DFT results

Compound  Symmetry  Method  Remark  Result
CsCaLaBr$_6$  P312, no. 149  vdW-DF3-opt1  doubtful: it relaxed to a cell whose proportions differ from the given one's by over 8%  cell volume V (9 atoms) 360.5 Å³
B$_6$N$_5$Sb  P$\bar{6}$2m, no. 189  GFN1-xTB (tight binding)  -  volume of the conventional unit cell 122.5 Å³; number of atoms in the cell 12
Pb$_3$Hf$_2$SnO$_9$  Cm, no. 8  DFT (r2SCAN)  -  unit-cell volume 422.6 Å³; number of atoms in the cell 30
BiSbV2O8  P422  DFT (PBEsol)  -  unit-cell volume 144.8 Å³; number of formula units Z 1
Rb$_4$InHf$_3$SbO$_{12}$  P3m1, no. 156  DFT (r2SCAN)  -  cell volume V (21 atoms) 298.2 Å³; volume per atom 14.20 Å³
BaBiPS$_4$  C2/m, no. 12  DFT (PBEsol)  -  volume of the unit cell (28 atoms) 699.6 Å³; volume per atom 24.99 Å³
InGaS$_3$  R3c, no. 161  PET-OMat-S+D3(BJ) (machine-learned potential)  -  conventional cell volume (hexagonal axes, Z = 6) 602.2 Å³
KMn$_7$Pt$_{24}$  Pm$\bar{3}$m, no. 221  DFT (r2SCAN)  -  conventional cell volume 488.0 Å³; number of atoms in the cell 32
Ti$_8$Pb$_3$Ge  Imm2, no. 44  MACE-MPA-0 (machine-learned potential)  -  conventional cell volume 438.1 Å³; number of atoms in the cell 24; volume per atom 18.25 Å³
BaCo$_2$Bi$_2$O  P4/mmm, no. 123  DFT (PBE)  -  unit cell volume 135.8 Å³; number of atoms in the cell 6
GeTiO$_3$  R$\bar{3}$, no. 148  DFT-LDA  -  volume of the conventional unit cell (hexagonal axes) 394.2 Å³; number of formula units Z 6
Al$_3$In$_3$Sb$_4$As$_2$  P3m1, no. 156  SG4  -  unit cell volume 354.3 Å³; number of atoms in the cell 12
TlSe-type InGaTe$_2$  -  hybrid DFT (HSE06)  -  cell volume 492.5 Å³; number of formula units Z 4
SrYGa  I4/mmm  BEEF-vdW  -  unit cell volume (Z = 4) 388.5 Å³
V$_{10}$Mo  C2/m, no. 12  DFT (PBEsol)  -  conventional cell volume (22 atoms) 289.2 Å³
Ir$_2$BeSi  Fm$\bar{3}$m, no. 225  DFT (r2SCAN)  -  conventional cell volume (Z = 4) 189.1 Å³
WIr2  C2/m  hybrid DFT (HSE06)  -  cell volume 173.8 Å³; number of formula units Z 4
W$_2$Re$_{10}$C$_7$  R$\bar{3}$m, no. 166  DFT (r2SCAN)  -  unit cell volume (hexagonal axes, 57 atoms) 642.4 Å³
InGa3PSb3  Pmm2  DFT-LDA  -  cell volume 215.5 Å³; number of atoms in the cell 8
TlTi2(PO4)3  R-3c  hybrid DFT (HSE06)  -  cell volume V (hexagonal axes, 108 atoms) 1421 Å³; volume per atom 13.16 Å³
Y$_2$Sc$_2$BN$_5$  I4/mmm, no. 139  PET-MAD-S 1.6 (machine-learned potential)  -  unit cell volume 248.4 Å³; number of formula units Z 2
SrNi$_5$  P6/mmm, no. 191  DFT (PBEsol)  -  cell volume V 83.27 Å³; number of formula units Z 1
GaAl$_2$Te$_3$  C2/m, no. 12  r²SCAN+D3(BJ)  -  volume of the conventional unit cell 750.0 Å³; number of formula units Z 4
CsRb3Pd2H8  P-4  DFT (r2SCAN)  -  unit cell volume (14 atoms) 306.8 Å³
NiAu$_7$  Fm$\bar{3}$m, no. 225  DFT (r2SCAN)  -  unit cell volume (Z = 4) 535.4 Å³; volume per atom 16.73 Å³
TiNb$_2$N$_3$  C2/m, no. 12  PET-OMat-S (machine-learned potential)  -  conventional cell volume 253.7 Å³; number of atoms in the cell 24
MgTa$_2$Se$_6$  Imm2, no. 44  PBE0  -  unit-cell volume (18 atoms) 449.7 Å³
Heusler MnRh2Ge  Fm-3m  AM05  -  cell volume 214.6 Å³; number of formula units Z 4; volume per atom 13.41 Å³
La$_4$FeOsRh$_2$Si$_8$  Cm, no. 8  MACE-MPA-0 (machine-learned potential)  -  conventional cell volume (32 atoms) 604.3 Å³
MgSn$_3$O$_4$  P4mm, no. 99  rev-vdW-DF2  -  cell volume V (8 atoms) 143.4 Å³
PbCdSn$_2$Se$_4$  P2, no. 3  PET-MAD-S 1.6 (machine-learned potential)  -  volume of the conventional unit cell 435.8 Å³; number of atoms in the cell 16
ZrTiSiGe  Pm, no. 6  DFT (PBE)  -  cell volume V 136.8 Å³; number of atoms in the cell 8